Calculated properties

r2SCAN+rVV10 run on trigonal Ac6ZnSi2S14 (space group #143) finished: distance to the convex hull = 0.0 meV/atom, cohesive energy of the solid = 5.39 eV/atom, ρ = 5.52 g/cm3, E_form (SOC) = -2.016 eV/atom